Simulation summary

We ran r2SCAN+U on BaNi₂(AsO₄)₂ (R-3) and found that its formation energy is -1.84 eV per atom. We ran r2SCAN+rVV10 shifted to the HSE06 gap on KSnCl₃ (R3c) and found that its refractive index at 589 nm (across c) is 1.96 and its refractive index at 589 nm (along c) is 1.91.